compound & symmetry & theory & remark & result \\
\hline
monoclinic AuTlS$_{2}$ & C2/c & DFT (r2SCAN) & - & net moment 0.00 μB/formula unit \\
trigonal Mg$_{4}$Sc$_{2}$N & P$\bar{3}$m1 & DFT (r2SCAN) & - & magnetic moment 0.00 μB per formula unit \\
orthorhombic In$_{2}$Co$_{3}$B$_{2}$ & Cmmm & HSEsol & another spin order may be lower & net magnetic moment 3.41 μB per formula unit \\
rhombohedral Zn$_{2}$Li$_{3}$NaI$_{8}$ & R$\bar{3}$m & r2SCAN+rVV10 & - & magnetic moment 0.00 μB/formula unit \\
monoclinic Ni$_{2}$Sr$_{4}$O$_{7}$ & C2/m & r2SCAN+U & the magnetic order is undecided & total spin moment per formula unit 2.01 μB \\
NaLiThN2 & P-3m1 & HSE06+D3 & - & magnetic moment per formula unit 0.00 μB \\
rhombohedral FeBr$_{3}$ & R$\bar{3}$ & HISS & not the ground state & magnetic moment 5.0 μB per formula unit \\
tetragonal Sn$_{2}$GeSi & I$\bar{4}$2d & DFT (r2SCAN) & - & total spin moment 0.00 μB per formula unit \\
tetragonal TaBa$_{2}$O$_{3}$N & P4/nmm & DFT-PBE & - & magnetic moment 0.00 μB per formula unit \\
triclinic TcIrMg$_{2}$O$_{6}$ & P1 & DFT (r2SCAN) & - & total magnetic moment per formula unit 2.0 μB \\
tetragonal BePt$_{2}$ & I4/mmm & DFT (r2SCAN) & - & magnetic moment 0.00 μB/formula unit \\
CaOsS3 & Pm-3m & TPSS & another spin order may be lower & magnetic moment 2.13 μB/formula unit \\
FeMn3Al2 & P4/mmm & MS-PBEl & another spin order may be lower & net magnetic moment per formula unit 10.63 μB \\
MoRuIrO6 & P-3m1 & DFT (r2SCAN) & another spin order may be lower & magnetic moment 1.90 μB/formula unit \\
tetragonal CdGaFe$_{6}$ & P4/mmm & r2SCAN+SOC & another spin order may be lower & total magnetic moment 15.41 μB per formula unit \\
cubic Ni$_{2}$CaSrH$_{6}$ & Fm$\bar{3}$m & DFT-PBEsol & - & magnetic moment 0.00 μB per formula unit \\
cubic Al$_{3}$Nb$_{3}$C & Fd$\bar{3}$m & DFT (r2SCAN) & - & net magnetic moment 0.00 μB per formula unit \\
tetragonal CuRbO & I4/mmm & r2SCAN+rVV10 & - & net moment 0.00 μB/formula unit \\
orthorhombic ScCuSrS$_{3}$ & Cmcm & hybrid DFT (HSE06) & - & net magnetic moment 0.00 μB per formula unit \\
orthorhombic In$_{2}$RhLa$_{5}$ & Pbam & r2SCAN+rVV10 & - & net moment 0.00 μB per formula unit \\
rhombohedral Mn$_{2}$S$_{3}$ & R$\bar{3}$c & mBEEF & - & net magnetic moment per formula unit 0.00 μB \\
orthorhombic AgUCsS$_{3}$ & Cmcm & AM05 & - & net moment 2.00 μB/formula unit \\
FeCo3 & Fm-3m & DFT-PBE & - & net moment 7.88 μB/formula unit \\
orthorhombic RuNbO$_{4}$ & Cmmm & r2SCAN+D3(BJ) & - & net magnetic moment 1.21 μB/formula unit \\
monoclinic AlNb$_{5}$ & C2/m & DFT (r2SCAN) & - & net moment per formula unit 0.00 μB \\
KCaI3 & Cmcm & r2SCAN+rVV10 & - & net magnetic moment 0.00 μB per formula unit \\
orthorhombic GaAuLa & Pnma & DFT (r2SCAN) & - & magnetic moment per formula unit 0.00 μB \\
cubic Mg$_{3}$SiN & Pm$\bar{3}$m & r2SCAN+rVV10 & - & magnetic moment 0.57 μB/formula unit \\
orthorhombic Ta$_{6}$K$_{4}$O$_{17}$ & Cmmm & DFT (r2SCAN) & - & net moment 0.00 μB per formula unit \\
MoIn5Se2 & P-3m1 & r2SCAN+rVV10 & - & net magnetic moment 0.00 μB per formula unit \\
MgAl2S4 & Fd-3m & DFT (r2SCAN) & - & total spin moment per formula unit 0.00 μB \\
scheelite-type CrYO$_{4}$ & - & DFT (r2SCAN) & the magnetic order is undecided & total magnetic moment per formula unit 1.00 μB \\